According to r2SCAN with spin–orbit coupling, mobile holes (h⁺) in AgTaO3 (silver tantalate) [No. 127] has a maximum PF/τ at 300 K of 15 ×10¹⁰ W/(m K² s), a maximum PF/τ at 600 K of 38 ×10¹⁰ W/(m K² s) and a maximum PF/τ at 900 K of 45 ×10¹⁰ W/(m K² s). At the HSE06 with spin–orbit coupling level, electrons in Ge3Te2Se [P-3m1] shows a largest ratio of power factor to scattering time at 300 K with a thermopower of at least 100 μV/K in magnitude of 71 ×10¹⁰ W/(m K² s). According to r2SCAN with spin–orbit coupling, holes in Ca3As2P [P-62m] (remark: The undoped crystal's own electrons and holes change the coefficient by 10 μV/K or more up to 10¹⁹ per cm³ at 300 K, up to 10²⁰ at 600 K and up to 10²⁰ at 900 K, and the second set's often at heavier doping and lower temperature too. Those values, of which some even have their sign reversed, hang on the gap, and on giving electrons and holes the same relaxation time. r2SCAN usually makes a gap too narrow. HSE06 gives these bands a gap of 0.37 eV) has a maximum PF/τ at 300 K of 4.1 ×10¹⁰ W/(m K² s), a maximum PF/τ at 600 K of 14 ×10¹⁰ W/(m K² s) and a maximum PF/τ at 900 K of 24 ×10¹⁰ W/(m K² s). At the HSE06 with spin–orbit coupling level, n-type conduction in K3(CO3)F [No. 167] shows a maximum PF/τ at 300 K of 3.2 ×10¹⁰ W/(m K² s), a maximum PF/τ at 600 K of 8.9 ×10¹⁰ W/(m K² s) and a maximum PF/τ at 900 K of 16 ×10¹⁰ W/(m K² s). According to r2SCAN with spin–orbit coupling, electrons in WOCl4 [I4] has a maximum PF/τ at 300 K of 6.2 ×10¹⁰ W/(m K² s), a maximum PF/τ at 600 K of 11 ×10¹⁰ W/(m K² s) and a maximum PF/τ at 900 K of 11 ×10¹⁰ W/(m K² s). At the r2SCAN with spin–orbit coupling level, mobile holes (h⁺) in ZnInGaTeSe3 [No. 1] shows a maximum PF/τ at 300 K of 7.9 ×10¹⁰ W/(m K² s), a maximum PF/τ at 600 K of 23 ×10¹⁰ W/(m K² s) and a maximum PF/τ at 900 K of 37 ×10¹⁰ W/(m K² s). According to HSE06 with spin–orbit coupling, holes in CaZrGe2O7 [C2] has a maximum PF/τ at 300 K of 12 ×10¹⁰ W/(m K² s), a maximum PF/τ at 600 K of 17 ×10¹⁰ W/(m K² s) and a maximum PF/τ at 900 K of 18 ×10¹⁰ W/(m K² s). According to r2SCAN with spin–orbit coupling, electrons in Rb2BaMo2O8 [R-3m] has a maximum PF/τ at 300 K of 11 ×10¹⁰ W/(m K² s), a maximum PF/τ at 600 K of 14 ×10¹⁰ W/(m K² s) and a maximum PF/τ at 900 K of 14 ×10¹⁰ W/(m K² s). At the HSE06 with spin–orbit coupling level, electrons in Cu2CdSiSe3S [Cm] shows a largest ratio of power factor to scattering time at 900 K with a thermopower of at least 100 μV/K in magnitude of 8.2 ×10¹⁰ W/(m K² s). At the HSE06 with spin–orbit coupling level, mobile holes (h⁺) in BaAsF [No. 63] shows a maximum PF/τ at 300 K of 1.2 ×10¹⁰ W/(m K² s) and a maximum PF/τ at 900 K of 0.00082 ×10¹⁰ W/(m K² s). At the HSE06 with spin–orbit coupling level, mobile holes (h⁺) in fluorite thorium dioxide shows a maximum PF/τ at 300 K of 61 ×10¹⁰ W/(m K² s), a maximum PF/τ at 600 K of 120 ×10¹⁰ W/(m K² s) and a maximum PF/τ at 900 K of 130 ×10¹⁰ W/(m K² s). At the r2SCAN with spin–orbit coupling level, mobile holes (h⁺) in Ca3Al3TaSi2O14 (CTAS) [No. 150] (remark: The holes are so heavy that they may hop rather than move in bands, which the calculation assumes) shows a maximum PF/τ at 300 K of 14 ×10¹⁰ W/(m K² s), a maximum PF/τ at 600 K of 16 ×10¹⁰ W/(m K² s) and a maximum PF/τ at 900 K of 16 ×10¹⁰ W/(m K² s). According to r2SCAN with spin–orbit coupling, n-type conduction in Ba5BiSbO2 [No. 123] (remark: The undoped crystal's own electrons and holes change the coefficient by 10 μV/K or more up to 10¹⁸ per cm³ at 600 K and up to 10¹⁹ at 900 K, and the second set's often at heavier doping and lower temperature too. Those values hang on the gap, and on giving electrons and holes the same relaxation time. r2SCAN usually makes a gap too narrow. HSE06 gives these bands a gap of 0.52 eV) has a maximum PF/τ at 300 K of 2.5 ×10¹⁰ W/(m K² s), a maximum PF/τ at 600 K of 6.7 ×10¹⁰ W/(m K² s) and a maximum PF/τ at 900 K of 12 ×10¹⁰ W/(m K² s). According to HSE06 with spin–orbit coupling, n-type conduction in Mg6ZrS8 [No. 225] has a maximum PF/τ at 300 K of 28 ×10¹⁰ W/(m K² s), a maximum PF/τ at 600 K of 51 ×10¹⁰ W/(m K² s) and a maximum PF/τ at 900 K of 66 ×10¹⁰ W/(m K² s). According to r2SCAN with spin–orbit coupling, n-type conduction in HgZn2S3 [No. 43] has a maximum PF/τ at 300 K of 1.6 ×10¹⁰ W/(m K² s), a maximum PF/τ at 600 K of 4.2 ×10¹⁰ W/(m K² s) and a maximum PF/τ at 900 K of 7.5 ×10¹⁰ W/(m K² s). According to r2SCAN with spin–orbit coupling, n-type conduction in SbSe [No. 44] (remark: The undoped crystal's own electrons and holes change the coefficient by 10 μV/K or more up to 10¹⁹ per cm³ at 300 K, up to 10²⁰ at 600 K and up to 10²⁰ at 900 K, and the second set's often at heavier doping and lower temperature too. Those values, of which some even have their sign reversed, hang on the overlap, and on giving electrons and holes the same relaxation time. r2SCAN can close a real gap. HSE06 gives these bands a gap of 0.02 eV) has a maximum PF/τ at 300 K of 22 ×10¹⁰ W/(m K² s), a maximum PF/τ at 600 K of 61 ×10¹⁰ W/(m K² s) and a maximum PF/τ at 900 K of 98 ×10¹⁰ W/(m K² s).